First-principles data

GGA-PBEsol predicts that L10 PtFe in P4/mmm has a cell volume (2 atoms) of 26.80 Å³.
r²SCAN+rVV10 predicts that orthorhombic Cs2LiAsS4 in Cmc21 has a cell volume of 943.4 Å³, a number of formula units Z of 4 and a volume per atom of 29.48 Å³.
GGA-PBEsol predicts that cubic La3Tl in Pm-3m has a cell volume (Z = 1) of 122.7 Å³ and a volume per atom of 30.68 Å³.
rigid-ion Morse (force field) predicts that orthorhombic ordered Si0.75Ge0.25O2 in Immm has a cell volume of 206.9 Å³ and a number of atoms in the cell of 24.
DFT-LDA predicts that huanzalaite (MgWO4) has a cell volume (Z = 2) of 127.6 Å³ and a volume per atom of 10.63 Å³.
r²SCAN+D3 gives triclinic Ba6Al4(B6O13)(B6O14)(BO3)2 in P-1 a cell volume (Z = 2) of 1415 Å³.
r²SCAN+U predicts that rhombohedral MnV(BO3)2 in R-3 has a cell volume (hexagonal axes) of 280.5 Å³ and a number of formula units Z of 3.
r²SCAN+U gives monoclinic NiFeV4O12 in C2 a cell volume of 481.0 Å³, a number of atoms in the cell of 36 and a volume per atom of 13.36 Å³.
GGA-PBEsol predicts that ScAuGaAl4 in P4/mmm has a cell volume of 122.9 Å³, a number of formula units Z of 1 and a volume per atom of 17.56 Å³.
r2SCAN meta-GGA gives monoclinic Ti2Nb2C3 in C2/m a cell volume of 168.8 Å³ and a number of atoms in the cell of 14.
TM gives monoclinic Rb2KAg3C6 in C2/m a cell volume (24 atoms) of 601.1 Å³.
GGA-PBE predicts that hexagonal ZnO in P63mc has a cell volume (Z = 10) of 246.3 Å³ and a volume per atom of 12.31 Å³.
AM05 predicts that Pt2Au in P-3m1 has a cell volume (3 atoms) of 46.85 Å³.
GGA-PBEsol gives orthorhombic SrCa2PdAl3Ge2 in Amm2 a cell volume (18 atoms) of 373.8 Å³.
r2SCAN meta-GGA gives trigonal BaMg2Te3 in P-3m1 a cell volume of 189.6 Å³, a number of atoms in the cell of 6 and a volume per atom of 31.60 Å³.
GGA-PBEsol predicts that tetragonal WO3 in P4/ncc has a cell volume of 216.9 Å³ and a number of atoms in the cell of 16.
GGA-PBEsol gives orthorhombic NbMnP in Pnma a cell volume of 153.3 Å³, a number of formula units Z of 4 and a volume per atom of 12.78 Å³.
GGA-PBEsol gives monoclinic TiNbCu2 in P2/m a cell volume (8 atoms) of 112.8 Å³.
r2SCAN meta-GGA predicts that orthorhombic Tc4Rh3B4 in Fmmm has a cell volume (44 atoms) of 499.8 Å³ and a volume per atom of 11.36 Å³.
rev-vdW-DF2 gives trigonal Ag5Cu2In5 in P3m1 a cell volume of 233.9 Å³ and a number of atoms in the cell of 12.
HSE06+D3 gives trigonal HfPtS4 in P-3m1 a cell volume (Z = 1) of 124.0 Å³.
HSE06 hybrid DFT predicts that orthorhombic LaWO4 in Cmmm has a cell volume (Z = 2) of 172.1 Å³ and a volume per atom of 14.35 Å³.
r2SCAN meta-GGA gives Li7Au2N3 in R-3m a cell volume (hexagonal axes) of 422.8 Å³ and a number of formula units Z of 3.
r2SCAN meta-GGA gives rhombohedral ZrNbC2 in R-3m a cell volume (hexagonal axes) of 145.0 Å³, a number of formula units Z of 3 and a volume per atom of 12.08 Å³.